First-principles data

CaY3Al8 (R3m, rhombohedral); r²SCAN; unit-cell volume (hexagonal axes, 36 atoms): 732.8 Å³
YbPtP (P-6m2, hexagonal); r²SCAN; unit cell volume: 57.33 Å³; number of atoms in the cell: 3; volume per atom: 19.11 Å³
Sr2ZrNi3Sb4 (P-4m2); MACE-MPA-0 (machine-learned potential); cell volume V: 227.4 Å³; number of formula units Z: 1
PdSnSe (Pca21, orthorhombic); vdW-DF3-opt2; volume of the unit cell: 253.7 Å³; number of formula units Z: 4; volume per atom: 21.14 Å³
SiGe (Pm); GFN1-xTB (tight binding); unit cell volume: 184.7 Å³; number of formula units Z: 4
ErPt3 (Pm-3m); r²SCAN; conventional cell volume (Z = 1): 67.24 Å³; volume per atom: 16.81 Å³
BiSbSTe2 (R3m, rhombohedral); PET-OMat-S+D3(BJ) (machine-learned potential); conventional cell volume (hexagonal axes): 449.4 Å³; number of atoms in the cell: 15
Co15Au4Sb (P4/mmm, tetragonal); GGA-PBE; cell volume V: 255.0 Å³; number of formula units Z: 1